Calculated properties

DFT-r2SCAN run on Ba4AsBr4Cl [Immm] finished: volume of the unit cell = 790.6 Å³, number of formula units Z = 2
DFT-r2SCAN run on Zn6S2TeSe3 [P1] finished: volume of the unit cell = 269.8 Å³, number of atoms in the cell = 12